Simulation summary

Formula, Symmetry, Case, measured, Method, Plasma frequency ωp of the free electrons [eV]
MgNiAs, Pnma, -, -, "r²SCAN, from the optical spectrum", 3.64
hexagonal Li2PtSi, P63/mmc, -, -, "r²SCAN, from the optical spectrum", 6.87
trigonal HfZr2B4Cl2, P-3m1, "wavelength: 633, thickness: 10", -, "r²SCAN, from the optical spectrum", 3.73
K2MoAs2, R-3, -, -, "r²SCAN, from the optical spectrum", 1.88
Ca2MgTl3, P4/mmm, "wavelength: 300, thickness: 10", -, "PBEsol, from the optical spectrum", 6.45
cubic rhodium silicide, Pm-3m, "wavelength: 633, thickness: 10", "RhSi (phase not stated): plasma energy = 1.4 eV (single crystal, unscreened, approximate, optical reflectivity)", "PBEsol, from the optical spectrum", 6.90
monoclinic KPt2As2, C2/m, -, -, "r²SCAN+rVV10, from the optical spectrum", 3.88
tetragonal Y2AlGe2, P4/mbm, -, -, "r²SCAN, from the optical spectrum", 3.23
tetragonal WO2F, P4/mmm, -, -, "r²SCAN+rVV10, from the optical spectrum", 5.21
orthorhombic Mg3Pd3Sn2Ge, Imm2, -, -, "r²SCAN, from the optical spectrum", 6.63
tetragonal BaHg2Tl2, P4/nmm, "wavelength: 532, thickness: 10", -, "PBEsol, from the optical spectrum", 4.68
hexagonal BaTaS3, P63/mmc, -, -, "r²SCAN, from the optical spectrum", 2.57
tetragonal Li2Ba3Au4, I4/mmm, -, -, "r²SCAN, from the optical spectrum", 3.59
RhIrO4, Cmmm, -, -, "r²SCAN, from the optical spectrum", 3.30
hexagonal BaCd3Ge2, P6/mmm, -, -, "r²SCAN, from the optical spectrum", 5.05
half-Heusler MgPdSb, -, "wavelength: 633, thickness: 10", -, "PBEsol, from the optical spectrum", 6.20